Computed values

VNi in R-3m, No. 166
functional: MS-B86bl
remark: doubtful: it includes the strain energy of another functional's geometry
ΔE relative to the CsCl-type structure: 57.69 meV atom⁻¹